According to Boltzmann equation in r²SCAN, ZnBeO2 [Pna21] (temperature: 300) has a mean lattice thermal conductivity in r2SCAN at 300 K of 22.98 W/(m K), a lattice thermal conductivity in its worst direction at 300 K by the Boltzmann equation in r2SCAN of 20.71 W/(m K), a ratio of the best direction's lattice thermal conductivity to the worst's at 300 K by the Boltzmann equation in r2SCAN of 1.17, a mean width of the phonons, as a share of their frequency, in r2SCAN at 300 K of 0.9 % and a share of the lattice thermal conductivity that is tunnelling between modes at 300 K by the Boltzmann equation in r2SCAN of 1.62 %.